Calculated properties

According to r²SCAN, the (100) face of cubic Zr₆Cu₇Zn₁₆ [Fm-3m, No. 225] has a WF of 3.95 eV.
At the r²SCAN level, tetragonal ScZrAg₂ [P4mm, No. 99] shows a principal component of the electric field gradient at the scandium site of 2.12 ×10²¹ V/m², an electric field gradient asymmetry η at the scandium nucleus of 0.00, a Sc NQCC (absolute value) of 11.3 MHz, a highest nuclear quadrupole resonance frequency of scandium of 2.42 MHz, a principal component of the electric field gradient at the zirconium site of 4.65 ×10²¹ V/m² and an electric field gradient asymmetry η at the zirconium nucleus of 0.00.
At the r²SCAN level, tetragonal Ba₂AgAu₄As₃ [P-4m2, No. 115] (lattice parameters set to Ba₂AgAu₄Sb₃ values) shows a wavenumber of the lowest-lying optical phonon at the Brillouin zone centre (negative if imaginary) of -36.97 cm-1.
According to TPSS, rhombohedral SrPt₂Ge [R-3m, No. 166] (remark: doubtful: it includes the strain energy of another functional's geometry) has a heat of formation of -0.67 eV per atom.
At the r²SCAN level, monoclinic Rb₂Dy₄Cu₄S₉ [C2/m, No. 12] shows a Cu–S nearest-neighbor distance of 2.32 Å, a Dy–S nearest-neighbor distance of 2.68 Å and a Rb–S nearest-neighbor distance of 3.22 Å.
At the r²SCAN+rVV10 level, amorphous 74Al₂O₃-26B₂O₃ (mol%) (remark: a learned potential made the glass) shows a mass per unit volume of 2.93 g/cm3.
According to PET-OMat-S (machine-learned potential), orthorhombic SbB₃N₄ [Amm2, No. 38] (remark: without LO-TO splitting) has a maximum zone-center phonon frequency (no LO-TO splitting) of 1771 cm-1.
According to r²SCAN, rhombohedral ZnSn(BO₃)₂ [R-3, No. 148] has an electron band mass of 0.54 m_e.
At the r²SCAN level, monoclinic NiCuZn₄ [C2/m, No. 12] shows a plasma frequency ωp of 7.13 eV, an rms Fermi velocity ⟨v_F²⟩^(1/2) of 9.55 ×10⁵ m/s, a product of electrical resistivity ρ and carrier mean free path λ of 9.51 ×10⁻¹⁶ Ω m², a minimum unscreened plasma frequency of 6.42 eV, a plasma frequency along the direction where it is highest of 7.68 eV and a ρλ product along the best axis of 8.36 ×10⁻¹⁶ Ω m².
At the r²SCAN level, amorphous 44Al₂O₃-50.7SiO₂-5.2La₂O₃ (mol%) (remark: a learned potential made the glass) shows a formation energy per atom (ΔEf) of -3.091 eV per atom.
According to r²SCAN + SOC, orthorhombic ZnSn₂O₅ [Cmcm, No. 63] has an intrinsic carrier concentration at 900 K of 4.2e+15 per cm³.
According to r²SCAN+U, KTiF4 [Pnma] has a calculated direct band gap of 2.24 eV.
At the r²SCAN+rVV10 level, InS [P63/mmc] (at 600 K) shows a cubic anharmonic force as a percentage of the harmonic force at classical thermal displacements of 26, a 4ph percentage of the scattering rate of heat-carrying modes of 24 and a percent of lattice heat conduction due to interband phonon tunneling of 1.
At the r²SCAN+rVV10 level, Na4SiSe4 [Pnma] shows an avg. Bader vol. (Na) of 10.3 Å³, an avg. Bader vol. (Si) of 8.2 Å³ and an avg. Bader vol. (Se) of 44.8 Å³.
According to AM05, LiAgS [F-43m] has a volume of 17.3 Å3/atom.
According to r²SCAN, pyrite-type MnS₂ has an electron DOS effective mass of 8.1 m_e, a conduction band effective density of states Nc at 300 K of 5.7e+20 per cm³, a CB1–CB2 separation within the CBM spin channel of 0.00 eV, a hole mass of 0.98 m_e, a density-of-states mass md* for holes of 1.1 m_e and an effective density of states in the valence band at 300 K of 2.9e+19 per cm³.